Simulation summary

With r²SCAN, we obtain for VFe4Ni3 (Immm) a mean Bader charge (V) of 1.01 e, a mean Bader charge (Fe) of 0.13 e and a mean Bader charge (Ni) of -0.51 e.